First-principles data

Q: What does r2SCAN meta-GGA give for CaCoGe3 in Cmmm?
A: The atomic volume is 18.4 A^3/atom.

Q: What does r2SCAN+U give for Cu3ZnBeO5 in Cm, no. 8?
A: The atomic volume is 10.0 A^3/atom.

Q: What does HSE06 hybrid DFT give for the (010) surface of Ni2Zr3Ge4 in C2/m (8.0 Å film)?
A: The DOS within ~0.2 eV of EF is 0.302 states/eV per atom.

Task: estimate the r2SCAN+rVV10 result for SrSnNb2O6 in R3m (at 4 GPa).
Answer: DOS within ~0.2 eV of EF 0.145 states/eV per atom

Q: What does r2SCAN+U+rVV10 give for CoInF7 in P21, no. 4?
A: The atomic volume is 11.7 A^3/atom.

Task: estimate the r2SCAN+rVV10 with HSE06 band edges result for Mn_Mg in ordered MgTe0.5Se0.5 in P3m1, no. 156 (1b site (1/3, 2/3, 0.46)).
Answer: unpaired electron number in the q = +1 state 4 and unpaired electron number in the q = 0 state 5

Q: What does HSE06 with spin–orbit coupling give for CB electrons in Na3H5Se4O16 in P-1, no. 2?
A: The maximum S²σ/τ at 300 K is 3.2 ×10¹⁰ W/(m K² s), the maximum S²σ/τ at 600 K is 8.7 ×10¹⁰ W/(m K² s) and the maximum S²σ/τ at 900 K is 15 ×10¹⁰ W/(m K² s).

Task: estimate the r2SCAN meta-GGA result for SiO2 in I-43m, no. 217.
Answer: net magnetization 0.00 μB per atom

Task: estimate the r2SCAN meta-GGA result for LaAuZnGe2 in I-4m2, no. 119.
Answer: EFG tensor eigenvalue Vzz for La 1.63 ×10²¹ V/m², asymmetry parameter of the electric field gradient at La 0.00, magnitude of the La quadrupole coupling constant 8.11 MHz, highest-frequency La NQR line 1.74 MHz, EFG tensor eigenvalue Vzz for Zn -3.48 ×10²¹ V/m² and asymmetry parameter of the electric field gradient at Zn 0.00

Q: What does r2SCAN meta-GGA give for Gd2Ti2O7 pyrochlore?
A: The computed direct band gap is 3.29 eV.
In experiments on Gd2Ti2O7 (Fd-3m), the band gap is 3.5 eV (cubic pyrochlore).

Q: What does DFT (PBEsol) give for FeMn2Si2 in Immm?
A: The net magnetization is 1.22 μB per atom.

Q: What does r2SCAN+rVV10 give for Bi2MgF12 in P-1, no. 2?
A: The magnitude of the Mg quadrupole coupling constant is 1.64 MHz and the highest-frequency Mg NQR line is 0.468 MHz.

Task: estimate the r2SCAN meta-GGA result for ordered Ba0.375Sr0.5Ca0.125 in Immm, no. 71.
Answer: EFG tensor eigenvalue Vzz for Ca -0.16 ×10²¹ V/m², asymmetry parameter of the electric field gradient at Ca 0.17, magnitude of the Ca quadrupole coupling constant 0.157 MHz and highest-frequency Ca NQR line 0.033 MHz

Q: What does r2SCAN+rVV10 give for La6Sb2As3Se in C2/m?
A: The energy width ΔE of the hyperbolic window is 0.00 eV and the average interband ε₂ between 800 and 2500 nm is 2.1.

Task: estimate the r2SCAN meta-GGA result for AuRhSe4 in C2/m, no. 12.
Answer: atomic volume 21.2 A^3/atom

Task: estimate the r2SCAN meta-GGA result for Mg4ZrN4 in P-1, no. 2.
Answer: stiffness matrix element C24 -8.0 GPa, stiffness matrix element C25 3.4 GPa, stiffness matrix element C26 -14.8 GPa, stiffness matrix element C34 11.5 GPa, stiffness matrix element C35 11.6 GPa and stiffness matrix element C36 29.5 GPa

Q: What does the study of a defect in HSE06 (with r2SCAN's lattice and size correction) give for F_N in MgZnSi2N4 in P21, no. 4?
A: The EC − ED for F (HSE06) is 2.10 eV, the HSE06 acceptor ionisation energy of the defect, measured from the top of the valence band is 4.87 eV and the HSE06 energy separation between the deepest defect level and the nearest band edge is 2.10 eV.

Q: What does rev-vdW-DF2 give for PrNi5 in P6/mmm, no. 191?
A: The cell parameter a is 4.951 Å and the unit-cell edge length c is 3.945 Å.
In experiments on it, a = 4.957, c = 3.976 Å (CaCu5 type).

Q: What does r2SCAN+rVV10 give for Li2BeSiS4 in I-4, no. 82?
A: The theoretical density is 2.11 g cm⁻³, the E_compound − E_competing phases is -14 meV per atom and the E_coh per atom is 4.25 eV per atom.

Q: What does r2SCAN meta-GGA give for Ga2TiO5 in C2/c, no. 15?
A: The highest longitudinal-optic (LO) polar mode frequency is 821 cm-1.

Q: What does DFT (PBEsol) give for geikielite (MgTiO3) in R-3 (+3% biaxial strain in the (11-20) plane, other dimensions held)?
A: The lowest optical-branch frequency at the BZ center (negative for an imaginary mode) is 197.4 cm-1, the ε∞ (isotropic average) is 4.730 and the n∞ (orientational average) is 2.175.
When unstrained MgTiO3 (geikielite (hexagonal), R-3) is measured, the refractive index is 2.19 (mean index).

Q: What does r2SCAN with spin–orbit coupling give for CB electrons in CaFe2O4-type SrIn2O4?
A: The Seebeck coefficient at 600 K and a carrier concentration of 1e+18 cm⁻³ is -417 μV K⁻¹, the Seebeck coefficient at 600 K and a carrier concentration of 1e+19 cm⁻³ is -225 μV K⁻¹ and the Seebeck coefficient at 600 K and a carrier concentration of 1e+20 cm⁻³ is -77 μV K⁻¹.

Q: What does Boltzmann equation in PET-OMat, on a structure that the potential relaxed and DFT didn't give for CuHgGe2O6 in P21/c, no. 14 (temperature: 300)?
A: The mean lattice thermal conductivity κL at 300 K (BTE, machine learning potential) is 1.18 W m⁻¹ K⁻¹, the maximum directional lattice thermal conductivity κ_lat at T = 300 K (BTE with MLIP force constants) is 1.66 W m⁻¹ K⁻¹, the smallest eigenvalue of κ_lat (ML potential, phonon BTE, T = 300 K) is 0.87 W m⁻¹ K⁻¹, the κph anisotropy ratio (max/min, 300 K, MLFF + BTE) is 1.90, the Tr(κL)/3 of the isotope-pure crystal at 300 K from the phonon Boltzmann equation with an ML interatomic potential is 1.18 W m⁻¹ K⁻¹ and the phonon ⟨Γ/ω⟩ at 300 K (MLIP, BTE) is 4.21 %.

Task: estimate the r2SCAN+rVV10 shifted to the HSE06 gap result for La3YTe6 in P21/c.
Answer: long-wavelength limit of the optical refractive index n∞ 2.91, high-frequency dielectric constant 8.48, refractive index at 589 nm 3.53, long-wavelength Δn 0.098, Δn(589 nm) 0.211 and optical absorption edge at 1 μm⁻¹ (direct transitions only) 2.14 eV